DFT results

r2SCAN gives Cr at infinite dilution in MnP-type palladium monogermanide a Cr solution enthalpy of 0.24 eV, a dissolution energy of chromium at saturation of 0.26 eV and a misfit volume of Cr of -0.9 Å3.